Mn₂CuGa (No. 225) / r2SCAN / net magnetization μ₀M with unconstrained spin directions 1.03 T / energy gain of the most stable spin configuration, collinear or otherwise, over ferromagnetic alignment 80 meV per magnetic atom
amorphous HfSiO₄, interstitial Ru atom, site-averaged, E_F at VBM, referenced to hcp Ru / r2SCAN (remark: the same calculation in HSE06 failed its lab check; a learned potential made the glass) / formation energy for q = +3 -1.97 eV / formation energy for q = +2 -0.97 eV / formation energy for q = +1 1.23 eV / formation energy for q = 0 4.01 eV
BaAgAuS₂ (No. 67) / r2SCAN / hull distance 37 meV atom⁻¹ / cohesive energy 3.90 eV atom⁻¹ / calculated density 7.19 g/cm3 / formation energy per atom including spin-orbit coupling -1.047 eV atom⁻¹
CrOCl (No. 59) / r2SCAN+U+rVV10 (remark: the magnetic order is undecided) / magnetization M 1.00 μB/atom
ScRuIrSn (No. 216), recoil-free γ-ray resonance absorption by ruthenium-99 / r2SCAN / isomeric shift of ruthenium referred to Ru metal -0.67 mm/s / electric quadrupole interaction parameter eQV_zz for ruthenium 0.00 mm/s
Hf₂N₂S (No. 164) / HSE06 + spin-orbit coupling / intrinsic Seebeck coefficient at 900 K -126 μV K⁻¹
WRh₂Co, (100)-cut slab, approximately 8 Å in thickness, {0001}-oriented in the parent hexagonal frame, molybdenum in place of the outermost cobalt / HSE06 / computed band gap 0.00 eV
C₁₈H₁₈N₈Pd (No. 2) / r2SCAN+rVV10 / C24 2.3 GPa / C25 -1.5 GPa / C26 -1.6 GPa / C34 8.2 GPa / C35 -9.3 GPa / C36 -4.9 GPa
K2SrCr2O8 (R-3m) / r2SCAN (remark: has imaginary modes) / high-frequency dielectric constant 3.05 / refractive index 1.75 / optical anisotropy Δn 0.076 / reflectivity below the band gap 0.074 / electronic polarizability 18.8 Å³ per formula unit / highest polar LO phonon frequency 1011 cm^-1
La₅YP₆ (No. 12) / r2SCAN+rVV10 / C46 17.9 GPa
CdZn₇Se₈ (No. 216), interstitial H atom / r2SCAN with HSE06 band edges / (+1/-1) transition level above the valence band 1.54 eV / (+1/-1) transition level below the conduction band 0.67 eV
MgAu₂ (211) (No. 139) / r2SCAN / surface formation energy 0.96 J m-2
defect chalcopyrite CdIn₂Te₄ / HSE06+D3 / formation energy -0.42 eV atom⁻¹
RbLi₂Sb (No. 166) / HSE06 / computed lowest direct band-gap energy E_dir 1.153 eV / harmonic average of the effective mass of holes over crystal directions 0.323 m_0
SrY2S4 (Cmcm) / r2SCAN+rVV10 / effective mass of holes in the c direction 0.52 m_0 / effective hole mass parallel to b 2.1 m_0 / m*_h,a 3.1 m_0
La2RhAl3 (R-3m) / r2SCAN / Im ε_inter at ħω = 0.5 eV 70 / Im ε_inter at ħω = 0.75 eV 51 / Im ε_inter at ħω = 1 eV 51 / Im ε_inter at ħω = 1.25 eV 40 / Im ε_inter at ħω = 1.5 eV 36 / Im ε_inter at ħω = 2 eV 22
Na₂Ti₂Bi₂O (No. 139) / r2SCAN / volume 21.3 Å3/atom
argyrodite Ag₇PS₆ (100), terminated by AgS (out of Ag₂S), with Ag (out of Ag₂S), Ag, Ag, 4 S, Ag, S, Ag, Ag, 2 P, Ag, Ag, S, Ag, 4 S, Ag, Ag, Ag₂S and Ag₂S beneath / r2SCAN / surface formation energy 0.37 J m-2
Li₂LaScCd₂BiSbAs₂ (No. 156) / r2SCAN / magnetization M 0.00 μB/atom
rock-salt CsH (Fm-3m) / r2SCAN+rVV10 / Cs RMS displacement per axis at 298 K 0.197 angstrom / H RMS displacement per axis at 298 K 0.232 angstrom
Sr2MgZn3Al4 (P-4m2) / r2SCAN / wavelength of the dip in reflectivity 520 nm / R at the reflectance dip 53 %
parkerite-type Pd₃Bi₂Se₂, under uniaxial strain of +1.5% in the [001] direction / r2SCAN / density of states within about 0.4 eV of the Fermi energy 0.308 states/eV per atom / energy relative to the unstrained structure 0.822 meV atom⁻¹ / σ (uniaxial, tension positive) 0.765 GPa
CoMn4O8 (C2/m), at 600 K / r2SCAN+U / ω at 50% κ_ph accumulation 97 cm^-1 / ω at 90% κ_ph accumulation 329 cm^-1
L21 Pd₂TiSn / BEEF-vdW, with its ensemble's spread / formation energy -0.56 eV atom⁻¹
Rb₃YAs₂S₈ (No. 4) / r2SCAN+rVV10 / As–S nearest-neighbor distance 2.13 angstrom / Y–S nearest-neighbor distance 2.76 angstrom / Rb–S nearest-neighbor distance 3.25 angstrom
NaCd4P3 (R-3m), holes / HSE06 + spin-orbit coupling / maximum power factor divided by relaxation time at 300 K 7.1 ×10¹⁰ W/(m K² s) / maximum power factor divided by relaxation time at 600 K 18 ×10¹⁰ W/(m K² s) / maximum power factor divided by relaxation time at 900 K 35 ×10¹⁰ W/(m K² s)
Ag₂HgGeSe₂S₂ (No. 42) / r2SCAN + spin-orbit coupling (remark: The undoped crystal's own electrons and holes change the coefficient by 10 μV/K or more up to 10¹⁸ per cm³ at 300 K, up to 10¹⁹ at 600 K and up to 10²⁰ at 900 K, and the second set's often at heavier doping and lower temperature too. Those values, of which some even have their sign reversed, hang on the gap, and on giving electrons and holes the same relaxation time. r2SCAN usually makes a gap too narrow. HSE06 gives these bands a gap of 0.82 eV) / intrinsic carrier concentration at 300 K 5.8e+16 cm^-3 / intrinsic carrier concentration at 600 K 1.9e+18 cm^-3 / intrinsic carrier concentration at 900 K 8e+18 cm^-3
Cs₂GeBr₅F (No. 107) / r2SCAN+rVV10 shifted to the HSE06 gap / static index of refraction (electronic only) 1.84 / high-frequency dielectric constant 3.38 / refractive index at 589 nm 1.91 / optical birefringence (λ → ∞) 0.040 / birefringence value (Δn) at λ = 589 nm 0.041 / direct absorption edge (α = 1 μm⁻¹) 2.72 eV
Pt substituting for Ti at the TiC(111)/4H-SiC(0001) interface, 3.05×10¹⁴ cm⁻² / r2SCAN (remark: the cell has a built-in field; a lone dopant may differ; an idealized interface; this method failed its lab check on Si and Ge) / n-type Schottky barrier height 0.69 eV / p-type Schottky barrier height 1.91 eV
BaSrPdPt (No. 38) / r2SCAN / electric field gradient V_zz at Ba 1.81 ×10²¹ V/m² / Ba quadrupolar asymmetry parameter η_Q 0.22 / modulus of the barium nuclear quadrupole coupling e²Qq/h 10.3 MHz / highest zero-field quadrupole resonance frequency of the Ba nuclei 5.20 MHz / electric field gradient V_zz at Sr -3.95 ×10²¹ V/m²
Zr₂Zn₃In (No. 69) / r2SCAN / unscreened plasma energy of the conduction electrons 3.22 eV / lowest principal unscreened plasma frequency 2.99 eV / energy of the lowest plasmon mode 14.60 eV / opaque-surface solar absorptance α_sol 50 % / luminous transmittance of a 10 nm thick film 28 % / spectral width of the hyperbolic regime 0.00 eV
C (No. 227), interstitial Fe atom / HSE06 (remark: further charges may be stable) / (+2/+1) double donor level above the valence band 0.07 eV / (+2/+1) double donor level below the conduction band 5.23 eV / (+1/0) donor level above the valence band 1.54 eV / (+1/0) donor level below the conduction band 3.76 eV / (0/-1) acceptor level above the valence band 3.60 eV / (0/-1) acceptor level below the conduction band 1.70 eV